First-principles data

Crystal, Space group, Theory, net magnetic moment per f.u. [Bohr magnetons]
InNiZr, "P6̄2c, no. 190", r2SCAN meta-GGA, 0.00
BCuS₄Sr, "I4̄, no. 82", r2SCAN meta-GGA, 0.00